Simulation summary

With r2SCAN+rVV10 with HSE06 band edges, we obtain for Rb2S3(010) with a NaCl(100) overlayer a valence band lineup (NaCl measured from Rb2S3) of -3.34 eV and a conduction band lineup (NaCl measured from Rb2S3) of 0.947 eV.
With r2SCAN+rVV10 with HSE06 band edges, we obtain for SnO2(101) with a SrMg2Bi2(0001) overlayer, fit 3 a valence band lineup (SrMg2Bi2 measured from SnO2) of 3.26 eV and a conduction band lineup (SrMg2Bi2 measured from SnO2) of 0.970 eV.
Calculations on P42/mnm Bi2MgO6(100) on R-3m MgCN2(01-12) with r2SCAN+rVV10 with HSE06 band edges yield a valence band lineup (Bi2MgO6 measured from MgCN2) of -1.10 eV and a conduction band lineup (Bi2MgO6 measured from MgCN2) of -5.05 eV.
Calculations on KLuS2(10-14) with a PbF2(110) overlayer with r2SCAN+rVV10 with HSE06 band edges yield a valence band lineup (PbF2 measured from KLuS2) of -2.41 eV and a conduction band lineup (PbF2 measured from KLuS2) of -0.262 eV.
As measured, the interface of CdTe with Bi2Te3 has a valence band offset of 0.22 eV (Bi2Te3's edge is the higher, (111) face, type-I interface on CdTe(111), XPS and UPS) and a conduction band offset of 1.12 eV (CdTe's edge is the higher, (111) face, type-I interface on CdTe(111), XPS and UPS). With r2SCAN+rVV10 with HSE06 band edges, we obtain for Bi2Te3(0001) with a CdTe(111)A overlayer, fit 2 a valence band lineup (CdTe measured from Bi2Te3) of 0.710 eV and a conduction band lineup (CdTe measured from Bi2Te3) of 1.74 eV.
With r2SCAN+rVV10 with HSE06 band edges, we obtain for Fm-3m PbS(100) on Pnma GaO2H(100) a valence band lineup (PbS measured from GaO2H) of 4.32 eV.
Calculations on InGaP2(100) [zincblende (110)] with a BAs(110) overlayer with r2SCAN+rVV10 with HSE06 band edges yield a valence band lineup (BAs measured from InGaP2) of 0.898 eV and a conduction band lineup (BAs measured from InGaP2) of 0.872 eV.
Calculations on BaSnF6(10-10) with a ferroelectric orthorhombic ZrO2(100) overlayer with r2SCAN+rVV10 with HSE06 band edges yield a valence band lineup (ZrO2 measured from BaSnF6) of 3.19 eV and a conduction band lineup (ZrO2 measured from BaSnF6) of 0.94 eV.
Experiment gives the interface of CdS with CuInS2 a valence band offset of 0.6 eV (in size, core-level XPS). Calculations on P63mc CdS(11-20) on I-42d CuInS2(101) with r2SCAN+rVV10 (remark: this method missed its lab check) yield a valence band lineup (CdS measured from CuInS2) of -1.23 eV and a conduction band lineup (CdS measured from CuInS2) of 0.02 eV.
Calculations on InGaAs2(100) [zincblende (110)] with a HgI2(001) overlayer with r2SCAN+rVV10 with HSE06 band edges yield a valence band lineup (HgI2 measured from InGaAs2) of -1.29 eV and a conduction band lineup (HgI2 measured from InGaAs2) of -0.08 eV.
Calculations on Ca3SiO(001) with a MnF2(100) overlayer with r2SCAN+rVV10 with HSE06 band edges yield a valence band lineup (MnF2 measured from Ca3SiO) of -3.15 eV and a conduction band lineup (MnF2 measured from Ca3SiO) of 1.11 eV.
Calculations on BP(110) with a CdZnTe2(100) [zincblende (110)] overlayer with r2SCAN+rVV10 with HSE06 band edges yield a valence band lineup (CdZnTe2 measured from BP) of -0.13 eV and a conduction band lineup (CdZnTe2 measured from BP) of -0.55 eV.
Calculations on Ga2AsP(100) [zincblende (110)] with a LaSeF(10-10) overlayer with r2SCAN+rVV10 with HSE06 band edges yield a valence band lineup (LaSeF measured from Ga2AsP) of -1.10 eV and a conduction band lineup (LaSeF measured from Ga2AsP) of -0.415 eV.
Calculations on P-4m2 InGaP2(100) [zincblende (110)] on Pnma GeSe(001) with r2SCAN+rVV10 with HSE06 band edges yield a valence band lineup (InGaP2 measured from GeSe) of 0.06 eV and a conduction band lineup (InGaP2 measured from GeSe) of 0.51 eV.
With r2SCAN+rVV10 with HSE06 band edges, we obtain for Fm-3m LiCl(100) on F-43m BeSe(100) a valence band lineup (LiCl measured from BeSe) of -3.56 eV and a conduction band lineup (LiCl measured from BeSe) of 0.993 eV.
With r2SCAN+rVV10 with HSE06 band edges, we obtain for MgCl2(0001) with a GeSb2Te4(0001) overlayer a valence band lineup (GeSb2Te4 measured from MgCl2) of 4.46 eV and a conduction band lineup (GeSb2Te4 measured from MgCl2) of -2.31 eV.
Calculations on cubic CdSe(110) with an AlSb(110) overlayer, fit 2 with r2SCAN+rVV10 with HSE06 band edges (remark: this method missed its lab check) yield a valence band lineup (AlSb measured from CdSe) of 1.11 eV and a conduction band lineup (AlSb measured from CdSe) of 1.27 eV.
With r2SCAN+rVV10 with HSE06 band edges, we obtain for InGaSb2(001) [zincblende (100)] with an AgLaOS(001) overlayer a valence band lineup (AgLaOS measured from InGaSb2) of -1.06 eV and a conduction band lineup (AgLaOS measured from InGaSb2) of 1.22 eV.
With r2SCAN+rVV10 with HSE06 band edges, we obtain for AgCd2GaS4(100) with a Li3Sb(110) overlayer a valence band lineup (Li3Sb measured from AgCd2GaS4) of 1.86 eV and a conduction band lineup (Li3Sb measured from AgCd2GaS4) of 0.667 eV.
With r2SCAN+rVV10 with HSE06 band edges, we obtain for RbTmO2(10-14) with a CsO(010) overlayer (remark: 4f levels left out) a valence band lineup (CsO measured from RbTmO2) of 1.70 eV and a conduction band lineup (CsO measured from RbTmO2) of -0.184 eV.
Calculations on CuAlSe2(101) with an AgGaS2(101) overlayer with r2SCAN+rVV10 with dielectric-dependent hybrid r2SCAN band edges (remark: not checked against measurements) yield a valence band lineup (AgGaS2 measured from CuAlSe2) of -0.70 eV and a conduction band lineup (AgGaS2 measured from CuAlSe2) of -0.61 eV.
Calculations on Ba4Sb2O(001) with a Si(110) overlayer, fit 2 with r2SCAN+rVV10 with HSE06 band edges yield a valence band lineup (Si measured from Ba4Sb2O) of 0.463 eV and a conduction band lineup (Si measured from Ba4Sb2O) of 0.623 eV.
Calculations on P63mc InN(0001)A on P-3m1 Li2CeN2(0001) with r2SCAN+rVV10 with HSE06 band edges yield a valence band lineup (InN measured from Li2CeN2) of -0.170 eV and a conduction band lineup (InN measured from Li2CeN2) of -2.16 eV.
Calculations on BaSnO3(100) with a MgRh2O4(100) overlayer with r2SCAN+rVV10 with HSE06 band edges yield a valence band lineup (MgRh2O4 measured from BaSnO3) of 0.508 eV and a conduction band lineup (MgRh2O4 measured from BaSnO3) of 1.04 eV.